Calculated properties

We ran SevenNet-0 (machine-learned potential) on Ca2AgGa in Fm-3m and found that its unit cell volume (16 atoms) is 406.5 Å³ and its volume per atom is 25.40 Å³. When AgYScAl in F-43m is calculated with HISS, the cell volume (16 atoms) is 354.6 Å³. When cubic K₃Sb is calculated with PET-OMAD-S (machine-learned potential), the unit-cell volume is 588.8 Å³ and the number of atoms in the cell is 16. We ran optB88-vdW on cubic Zr₄Rh₄BiSb₃ in P4̄3m, no. 215 and found that its volume of the unit cell is 256.8 Å³ and its number of formula units Z is 1. When rhombohedral MgSn₃C₄N₈ in R3̄m, no. 166 is calculated with r²SCAN, the cell volume V (hexagonal axes) is 705.9 Å³ and the number of atoms in the cell is 48. When cubic CuPt₃Al₈ in Pm3̄m, no. 221 is calculated with r²SCAN, the volume of the unit cell (12 atoms) is 202.0 Å³. We ran GGA-PBEsol on monoclinic PbZn₃Se₂Te₂ in Cm, no. 8 and found that its conventional cell volume (Z = 2) is 442.4 Å³. We ran HSE on SrV2O6 in Pnma and found that its volume of the unit cell (Z = 4) is 455.0 Å³. We ran HSE on monoclinic HgScAlSe₂Te₂ in C2, no. 5 and found that its conventional cell volume (Z = 2) is 441.7 Å³ and its volume per atom is 31.55 Å³. When monoclinic Zn(HSeO₃)₂·2H₂O in P2₁/c, no. 14 is calculated with r2SCAN+rVV10, the unit cell volume is 345.8 Å³ and the number of formula units Z is 2. When C11b Cr₂Al is calculated with HISS, the cell volume is 72.52 Å³ and the number of atoms in the cell is 6. When tetragonal MgZnBe₂Se₄ in I4̄, no. 82 is calculated with r2SCANh, the cell volume is 329.0 Å³ and the number of atoms in the cell is 16. We ran r²SCAN on KCaP in P4/nmm and found that its unit cell volume is 188.3 Å³ and its number of atoms in the cell is 6. When cubic Nb₂RuCu in Fm3̄m, no. 225 is calculated with HSE, the volume of the conventional unit cell is 246.4 Å³ and the number of atoms in the cell is 16. When cubic YMgAl₄ in F4̄3m, no. 216 is calculated with SevenNet-0 (machine-learned potential), the conventional cell volume (Z = 4) is 467.6 Å³. We ran r²SCAN on hexagonal LaNi₂ in P6₃/mmc, no. 194 and found that its unit-cell volume is 196.8 Å³ and its number of atoms in the cell is 12.